Simulation summary

| Formula | Symmetry | Method | Electron Fröhlich coupling constant | Polaron binding energy for electrons [meV] | Electron-polaron mass m<sub>pol</sub> [m0] | Mean polar LO phonon energy [meV] |
|---|---|---|---|---|---|---|
| monoclinic indium disilicate (In<sub>2</sub>Si<sub>2</sub>O<sub>7</sub>) | C2/m | DFT-r2SCAN | 1.80 | 124 | 0.54 | 67 |